Simulation summary

Formula; Symmetry; System; Functional; Result; observed
BaSmPt; P4/nmm; -; r2SCAN meta-GGA; "density ρ 8.29 g/cm³; electronic density of states at the Fermi level N(E_F) 0.97 per eV per atom"; -
B1 strontia; -; -; GW (G₀W₀@PBE); calculated E_gap 4.93 eV; band gap = 5.8 eV
LiBe2BC2; I4/mmm; -; r2SCAN meta-GGA; "density ρ 1.98 g/cm³; ΔE vs. competing phases 228 meV/atom; cohesive energy 5.24 eV/atom"; -
Sr2NiTaO6; C2/c; u: 12.0, double counting: following, kelvin: 600; PBEsol+DMFT at 600 K with U = 12 eV, paramagnetic; "paramagnetic DMFT band gap 0.0 eV; largest long-lived local moment along one axis in paramagnetic DMFT 1.0 μB; maximum root-mean-square z component of the instantaneous local moment in DMFT 1.40 μB"; -
CsCaLaTe3; Cmcm; -; r2SCAN meta-GGA; "density ρ 4.33 g/cm³; ΔE vs. competing phases 155 meV/atom; cohesive energy 3.92 eV/atom"; -
TaW2Ga; Fm-3m; -; r2SCAN meta-GGA; "density ρ 16.05 g/cm³; ΔE vs. competing phases 421 meV/atom; cohesive energy 6.42 eV/atom; electronic density of states at the Fermi level N(E_F) 0.98 per eV per atom"; -
TlBiF6; Fm-3m; -; HSE06 hybrid DFT; formation energy from the elements -1.98 eV/atom; -
Zr3TiN4; Pm-3m; -; r2SCAN meta-GGA; bulk resistivity at room temperature 23.2 μΩ cm; -